Within PBEsol, tetragonal TiCrCN (P4/mmm) is found to have a unit cell volume of 35.53 Å³ and a number of atoms in the cell of 4.
orthorhombic InTl4I5 (Immm) was studied in HSE06, where its unit cell volume equals 892.5 Å³, its number of formula units Z equals 2 and its volume per atom equals 44.63 Å³.
Within PBEsol, cubic CuScSr2O6 (Fm-3m) is found to have a unit cell volume of 477.8 Å³ and a number of atoms in the cell of 40.
tetragonal SnAg2MgSe4 (I-42m) was studied in PBEsol, where its unit cell volume (16 atoms) equals 428.2 Å³.
Within LDA, AlPTe2Se2 (P1) (remark: doubtful: it relaxed to a cell whose proportions differ from the given one's by over 8%) is found to have a unit cell volume (6 atoms) of 163.5 Å³ and a volume per atom of 27.25 Å³.
tetragonal MoCuKN2 (P-4m2) was studied in PBE, where its unit cell volume (5 atoms) equals 83.47 Å³.
tetragonal Zn2Pt2RhIrSc2 (P-4m2) was studied in r2SCAN, where its unit cell volume (Z = 1) equals 122.5 Å³ and its volume per atom equals 15.32 Å³.
Within PBEsol+U, trigonal Ni2CeMgP2 (P-3m1) is found to have a unit cell volume (6 atoms) of 90.47 Å³.
ZnIn2Se4 (I-4) was studied in HSE06, where its unit cell volume (14 atoms) equals 388.5 Å³.
Within PBE, CdZnO2 (P3m1) is found to have a unit cell volume of 233.8 Å³ and a number of formula units Z of 4.
Within r²SCAN+U, monoclinic FeP3O9 (Cc) is found to have a unit cell volume (156 atoms) of 1913 Å³ and a volume per atom of 12.26 Å³.
orthorhombic MgBaSe2 (Pmmn) was studied in LDA, where its unit cell volume (Z = 2) equals 217.8 Å³.
Within PBEsol, cubic Cu4NbMg (F-43m) is found to have a unit cell volume of 323.4 Å³, a number of atoms in the cell of 24 and a volume per atom of 13.47 Å³.
orthorhombic In2Sr3P4 (Pnnm) was studied in r2SCAN, where its unit cell volume equals 487.3 Å³ and its number of atoms in the cell equals 18.
Within optB88-vdW, Al (Im-3m) is found to have a unit cell volume (2 atoms) of 34.53 Å³ and a volume per atom of 17.26 Å³.
Within PBEsol, orthorhombic ZnNiCoTi (F222) is found to have a unit cell volume (16 atoms) of 190.3 Å³ and a volume per atom of 11.90 Å³.